First-principles data

r2SCAN+rVV10 predicts that P-4m2 Ga2AsP(001) [zincblende (100)] grown on I4/mcm SrS2(112) has a work per unit area to separate the interface into two free surfaces of 0.95 J/m², a shortest interfacial contact distance of 2.29 angstrom and an interfacial dipole energy of 1.36 eV.
r2SCAN+rVV10 gives P63/mmc InSe(0001) grown on P-31m InSiTe3(0001) a work per unit area to separate the interface into two free surfaces of 0.266 J/m², a shortest interfacial contact distance of 3.95 angstrom and an interfacial dipole energy of 0.0850 eV.